| Formula | Space group | Theory | Remark | Result |
|---|---|---|---|---|
| UO2Br2 | Cmce | r2SCAN+rVV10 | - | net magnetic moment per formula unit 0.00 μB |
| monoclinic C18H19F2FeN6O3S2 | Cc | r2SCAN+rVV10 | doubtful: the run may have ended in a false, metastable or unconverged electronic or spin state; another spin order may be lower | magnetic moment per formula unit 5.00 μB |
| tetragonal gadolinium cuprate | I4/mmm | r²SCAN | other calculations of this phase find no net moment | total magnetic moment 14.06 μB/formula unit |
| orthorhombic Pt2LaGe | Cmcm | r²SCAN | - | magnetic moment per formula unit 0.00 μB |
| tetragonal Ru2HoSi2 | I4/mmm | r²SCAN | other calculations of this phase find no net moment | magnetic moment per formula unit 4.1 μB |
| orthorhombic Pt10Li5Cs2 | Amm2 | r²SCAN | - | total spin moment 0.00 μB per formula unit |
| orthorhombic GaNb3Si | Cmmm | r²SCAN | - | magnetic moment 0.00 μB/formula unit |
| orthorhombic Pt2Ru | Immm | r²SCAN | - | total spin moment 1.4 μB per formula unit |
| NiAs-type CrTe | P63/mmc | WC | - | magnetic moment per formula unit 3.35 μB |
| FeSi | Pm-3m | r²SCAN | - | net moment 0.00 μB/formula unit |
| tetragonal NiPt2Lu | P4/mmm | r2SCAN+SOC | another spin order may be lower | magnetic moment 0.54 μB per formula unit |
| tetragonal ReOBr4 | I4/m | r2SCAN+rVV10 | - | total spin moment 1.00 μB per formula unit |
| trigonal NiPtCu2 | P3m1 | GGA-PBE | another spin order may be lower | net magnetic moment 0.53 μB per formula unit |
| monoclinic Tl2CoBa2O6 | Cm | PBE+U | another spin order may be lower | net moment 2.73 μB per formula unit |
| CrB-type YSi | Cmcm | r2SCAN+rVV10 | - | magnetic moment per formula unit 0.00 μB |
| hexagonal Be3K2As3 | P-62m | r2SCAN+rVV10 | - | magnetic moment 0.00 μB/formula unit |
| orthorhombic RuY2O6 | P212121 | r²SCAN | - | magnetic moment 2.00 μB per formula unit |
| triclinic MgCr2Sb2P4O16 | P-1 | r2SCAN+U | - | net moment 8.0 μB per formula unit |
| CoNiCu3 | Imm2 | GGA-PBEsol | another spin order may be lower | total magnetic moment 2.04 μB per formula unit |
| tetragonal Cu2ZrSc | P4/mmm | r²SCAN | - | magnetic moment 0.00 μB per formula unit |
| tetragonal BeCu2GeSe4 | I-4 | r²SCAN | - | magnetic moment 0.00 μB/formula unit |
| monoclinic Nb10HfCrTe16 | Pm | r²SCAN | - | total spin moment per formula unit 0.00 μB |
| Ca3CrN3 | Cmcm | r²SCAN | - | total magnetic moment 0.00 μB per formula unit |
| orthorhombic PdNiO2 | Pmmm | r2SCAN+U | - | total spin moment 0.00 μB/formula unit |
| rhombohedral Co15Zn7CeLiS32 | R3m | r²SCAN | - | magnetic moment 0.00 μB per formula unit |
| Mg2OsSi | P63/mmc | r²SCAN | - | net magnetic moment 0.00 μB per formula unit |
| tetragonal NbVO4 | I-4m2 | GGA-PBE | another spin order may be lower | total magnetic moment 1.84 μB per formula unit |
| trigonal InAu2PdCo | P3m1 | GGA-PBEsol | - | net magnetic moment 0.00 μB per formula unit |
| orthorhombic CuTbC2 | Amm2 | MS-B86bl | another spin order may be lower | net magnetic moment 5.88 μB/formula unit |
| SrZnF4 | Cmc21 | r2SCAN+rVV10 | - | magnetic moment 0.00 μB per formula unit |
| cubic Co5Zr | F-43m | r²SCAN | - | net moment per formula unit 7.69 μB |
| cubic RuCoLa6Ca2 | Fm-3m | r²SCAN | - | magnetic moment 0.4 μB/formula unit |